Q: What does HSE06 give for AlNiP in P-6m2?
A: The cell volume is 39.67 Å³ and the number of atoms in the cell is 3.

Q: What does PET-OMAD-S (machine-learned potential) give for Al2RuPd in Fm-3m, cubic?
A: The cell volume is 214.5 Å³, the number of atoms in the cell is 16 and the volume per atom is 13.41 Å³.

Q: What does LDA give for FeB-type TiSi in Pnma?
A: The cell volume is 113.2 Å³ and the number of atoms in the cell is 8.

Task: estimate the PBE result for MgFe6P4 in P-6m2, hexagonal.
Answer: cell volume 125.5 Å³ and number of atoms in the cell 11

Task: estimate the r²SCAN result for Cr3Si-type Ta3Pt.
Answer: cell volume 138.1 Å³ and number of atoms in the cell 8

Task: estimate the r2SCAN+rVV10 result for Zr2Te3Cl4 in Cm.
Answer: cell volume (Z = 2) 548.8 Å³

Task: estimate the MACE-MPA-0 (machine-learned potential) result for Fe5ZnO8 in F-43m, cubic.
Answer: cell volume (Z = 4) 645.6 Å³

Task: estimate the r²SCAN result for Na3CuSn2S6 in P6_3, hexagonal.
Answer: cell volume 502.8 Å³ and number of atoms in the cell 24

Q: What does LDA give for MgScAuCu in F-43m, cubic?
A: The cell volume (16 atoms) is 259.7 Å³ and the volume per atom is 16.23 Å³.

Q: What does PBEsol+D3(BJ) give for BaSrSbI in R3m, rhombohedral?
A: The cell volume (hexagonal axes) is 465.2 Å³ and the number of formula units Z is 3.

Task: estimate the r²SCAN result for AgCo7 in P4/mmm, tetragonal.
Answer: cell volume (Z = 1) 93.67 Å³

Q: What does PBEsol give for MnIr3Al2 in P-3m1?
A: The cell volume is 80.41 Å³ and the number of formula units Z is 1.

Q: What does rev-vdW-DF2 give for NiPtO4 in P2/m, monoclinic?
A: The cell volume is 65.23 Å³ and the number of formula units Z is 1.

Task: estimate the r²SCAN result for L21 Pd2HfIn.
Answer: cell volume 280.8 Å³, number of formula units Z 4 and volume per atom 17.55 Å³

Q: What does r²SCAN give for Y2Ni2In in P4/mbm, tetragonal?
A: The cell volume (10 atoms) is 199.6 Å³.

Task: estimate the WC result for LaAu2GeSb in P4/nmm, tetragonal.
Answer: cell volume (10 atoms) 230.4 Å³

Q: What does HSE06 give for Ho3ScO6 in Ia-3, cubic?
A: The cell volume (80 atoms) is 1110 Å³.

Q: What does r²SCAN give for LaPdZnGe2 in I-4m2, tetragonal?
A: The cell volume is 193.4 Å³ and the number of atoms in the cell is 10.

Task: estimate the PBEsol result for BaAl2Hf2O8 in P-3, trigonal.
Answer: cell volume 225.9 Å³ and number of atoms in the cell 13

Task: estimate the r²SCAN result for Ba3Sc2P4 in Pnna, orthorhombic.
Answer: cell volume (36 atoms) 1107 Å³

Task: estimate the revTPSS result for CaZn2N2 in P-3m1, trigonal.
Answer: cell volume (5 atoms) 61.30 Å³

Task: estimate the PBE+D3 result for LiSrIn3P4 in P-43m, cubic.
Answer: cell volume 238.8 Å³, number of atoms in the cell 9 and volume per atom 26.53 Å³

Task: estimate the PBE result for Ta2NbVO10 in Pm, monoclinic.
Answer: cell volume 238.6 Å³ and number of formula units Z 1

Q: What does r2SCAN+U give for Na2FeO3 in P-1?
A: The cell volume (12 atoms) is 129.6 Å³.